First-principles data

Compound & Space group & Case & Method & Remark & γ [mJ/(mol K²)] \\
\hline
CoNiCuAl3 & P4mm & (110) surface, 8.1 Å film & PBEsol+DMFT & - & 9.702 \\
CoMgTi₂ & F4̄3m, cubic & fixed Mn₂CoMg cell & PBEsol+DMFT & - & 24.704 \\
NbS₂Se₃Sn₃ & P3m1, trigonal & - & PBEsol+DMFT & - & 5.832 \\
Ti2Cu3Al & P63/mmc & (10-10) surface, 8.5 Å film & PBEsol+DMFT & - & 47.352 \\
Au₄Ni & I4/m, tetragonal & - & PBEsol+DMFT & - & 10.145 \\
InNi₈ & I4/mmm, tetragonal & - & PBEsol+DMFT & - & 103.68 \\
AgInSnTi & Pmmm, orthorhombic & fixed ZrAgInSn cell & PBEsol+DMFT & - & 6.624 \\
CaRuAsF & P4/nmm & - & PBEsol+DMFT & - & 2.552 \\
Co₄NbRu & F4̄3m, cubic & - & PBEsol+DMFT & - & 74.04 \\
AgCr₆Se₈ & R3̄, rhombohedral & - & PBEsol+DMFT & - & 43.42 \\
PtSe₈Sn₂V & P3m1, trigonal & uniaxially strained by +1.6% along [0001] & PBEsol+DMFT & - & 59.18 \\
HfVMo2N2 & Amm2 & - & PBEsol+DMFT & - & 12.162 \\
MgTi2O4 & Cmcm & -3% biaxial strain in the (001) plane & PBEsol+DMFT & - & 7.630 \\
BaFe2Se4 & I4/m & - & PBEsol+DMFT & not the ground state & 24.941 \\
InNbNi₂ & P4/mmm, tetragonal & - & PBEsol+DMFT & - & 9.084 \\
tetragonal iron disilicide (FeSi2) & - & - & PBEsol+DMFT & - & 2.499 \\
Ge₆MoSi₅ & P3m1, trigonal & - & PBEsol+DMFT & - & 8.50 \\
Pt₃V & Pm3̄m, cubic & - & PBEsol+DMFT & - & 42.44 \\
delta-Ga₃Ni₅ & - & - & PBEsol+DMFT & - & 13.464 \\
Au₃Ca₂Ga₄Ni & P4̄m2, tetragonal & +3.6% isotropic strain within the (100) plane & PBEsol+DMFT & - & 12.42 \\
NbTa₆ & C2/m, monoclinic & - & PBEsol+DMFT & - & 22.806 \\
MnNi₃S₄ & P4̄3m, cubic & - & PBEsol+DMFT & - & 9.576 \\
CoIn₂Ni₅ & I4/mmm, tetragonal & - & PBEsol+DMFT & - & 116.40 \\
CoNi₂Pt₃Si₃ & Imm2, orthorhombic & - & PBEsol+DMFT & - & 17.640 \\
iron monoaluminide (FeAl) & Pm3̄m, cubic & uniaxially strained by -2% along [110] & PBEsol+DMFT & - & 11.296 \\
CaCoGe₂Ni(100) surface & I4̄m2, tetragonal & thickness t = 4.0 Å & PBEsol+DMFT & - & 13.090 \\
Co₃Ni & Pm3̄m, cubic & at 4.5 gigapascals & PBEsol+DMFT & - & 74.84 \\
FNiO₂ & C222₁, orthorhombic & - & PBEsol+DMFT & - & 28.408 \\
ZrNiAs & Cmcm & -0.8% biaxial strain in the (001) plane & PBEsol+DMFT & - & 5.901 \\
Y5NiSe4 & I4/m & - & PBEsol+DMFT & - & 16.95 \\
Ta₅V & Cmmm, orthorhombic & +0.75% isotropic strain within the (010) plane & PBEsol+DMFT & - & 23.886 \\
FeSi₂Ti₂ & P4/mbm, tetragonal & +0.5% isotropic strain within the (100) plane & PBEsol+DMFT & - & 18.140 \\